First-principles data

When Lu3Mg2MnS8 [R-3m, #166] is calculated with r2SCAN meta-GGA, the electric field gradient (EFG) V_zz at lutetium nuclei is 3.88 ×10²¹ V/m², the Lu-site field-gradient asymmetry parameter is 0.36, the Lu quadrupolar coupling constant C_Q (absolute value) is 327 MHz, the Lu NQR frequency ν_NQR (highest line) is 69.2 MHz, the electric field gradient (EFG) V_zz at magnesium nuclei is 0.02 ×10²¹ V/m² and the electric field gradient (EFG) V_zz at manganese nuclei is 0.57 ×10²¹ V/m².

When Cmcm YSi(111) on Pca21 Bi2MoO6(110) is calculated with r2SCAN+rVV10 (remark: this method failed a lab check: work of separation), the ideal work of separation is 2.05 J/m2.